First-principles data

Li2TiTe3 (space group C2/m) by r2SCAN -> volume of the conventional unit cell (24 atoms) 592.3 Å³, volume per atom 24.68 Å³
CaBeF4 (space group I41/a) by PBE -> volume of the conventional unit cell 271.4 Å³, number of formula units Z 4
MgNi2Ga (space group Fm-3m) by r2SCAN -> volume of the conventional unit cell (16 atoms) 200.1 Å³
Zr2AuIn3 (space group R-3m) by HSE06 -> volume of the conventional unit cell (hexagonal axes, Z = 3) 379.6 Å³
CoNi3B2 (space group Fmm2) by PBEsol -> volume of the conventional unit cell (24 atoms) 202.6 Å³
rock-salt InN (space group Fm-3m) by r2SCAN -> volume of the conventional unit cell 100.9 Å³, number of atoms in the cell 8, volume per atom 12.61 Å³
Na2WTcO6 (space group P-1) by r²SCAN+U -> volume of the conventional unit cell (20 atoms) 246.6 Å³, volume per atom 12.33 Å³
Sn3SSe5 (space group P3m1) by PBE+D3(BJ) -> volume of the conventional unit cell (9 atoms) 224.5 Å³, volume per atom 24.94 Å³
cubic boron monoarsenide (space group F-43m) by PBE -> volume of the conventional unit cell 111.2 Å³, number of formula units Z 4
MgCd2Nd (space group Fm-3m) by HSE12 -> volume of the conventional unit cell 417.9 Å³, number of atoms in the cell 16
Al3PAs2 (space group I-4m2) by PET-OMAD-S (machine-learned potential) -> volume of the conventional unit cell 264.4 Å³, number of atoms in the cell 12
La2Ag3Al5 (space group Ibam) by r2SCAN -> volume of the conventional unit cell 848.4 Å³, number of formula units Z 4, volume per atom 21.21 Å³
Ru4SnN2O (space group P-6m2) by OFR2 -> volume of the conventional unit cell 95.64 Å³, number of formula units Z 1, volume per atom 11.96 Å³
CaSc2Pd2 (space group P4/mbm) by r2SCAN -> volume of the conventional unit cell (10 atoms) 211.8 Å³
Pb3MgS4 (space group Cmmm) by PBEsol -> volume of the conventional unit cell 379.9 Å³, number of atoms in the cell 16
LiBa2CoH6 (space group P-3m1) by r2SCAN -> volume of the conventional unit cell (10 atoms) 126.1 Å³
ZnAl5O8 (space group F-43m) by PBEsol -> volume of the conventional unit cell (Z = 4) 538.7 Å³, volume per atom 9.620 Å³
CaAl2Si2-type BaMg2As2 by PBE -> volume of the conventional unit cell 137.4 Å³, number of formula units Z 1
copper(II) metavanadate (CuV2O6) (space group P-1) by r²SCAN+U -> volume of the conventional unit cell (9 atoms) 109.5 Å³
Nb2CN (space group R-3m) by SevenNet-0 (machine-learned potential) -> volume of the conventional unit cell (hexagonal axes, 12 atoms) 135.8 Å³, volume per atom 11.32 Å³
La2Pd2PSbO2 (space group P4mm) by HSE06 -> volume of the conventional unit cell (Z = 1) 153.5 Å³, volume per atom 19.19 Å³
Cu5Ti5Ta4NbO25 (space group Pnma) by r2SCAN -> volume of the conventional unit cell (160 atoms) 2325 Å³, volume per atom 14.53 Å³
La4PAsSb2 (space group P2/m) by HSE06 -> volume of the conventional unit cell 252.5 Å³, number of formula units Z 1
Cd4SeTe3 (space group P4/mmm) by PBEsol -> volume of the conventional unit cell 207.7 Å³, number of formula units Z 1
Ti3TaAl4 (space group C2/m) by EAM (force field) -> volume of the conventional unit cell (Z = 2) 278.9 Å³, volume per atom 17.43 Å³
Hf2Ti2CN3 (space group R-3m) by PBE -> volume of the conventional unit cell (hexagonal axes, Z = 3) 261.6 Å³
AgHg2SbF6 (space group R-3) by r²SCAN+rVV10 -> volume of the conventional unit cell (hexagonal axes) 465.3 Å³, number of atoms in the cell 30
PtNi2 (space group I4/mmm) by PBEsol -> volume of the conventional unit cell 72.46 Å³, number of atoms in the cell 6
Cs8AgAuBr6 (space group Immm) by PBEsol -> volume of the conventional unit cell (32 atoms) 1507 Å³, volume per atom 47.10 Å³
NbP (space group Fm-3m) by PET-OMAD-S (machine-learned potential) -> volume of the conventional unit cell (Z = 4) 127.4 Å³
ScAl3N4 (space group Pm) by PET-OMat-S (machine-learned potential) -> volume of the conventional unit cell 92.41 Å³, number of atoms in the cell 8, volume per atom 11.55 Å³
Ag4Cl2IBr (space group Ama2) by PET-MAD-S 1.6 (machine-learned potential) -> volume of the conventional unit cell 922.9 Å³, number of formula units Z 4, volume per atom 28.84 Å³